Calculated properties

According to r2SCAN, a neutral missing Mg atom (v_Mg) in Mg8Rh4BeB23 [#6] has a change in net magnetic moment per vacancy of 0.00 μB.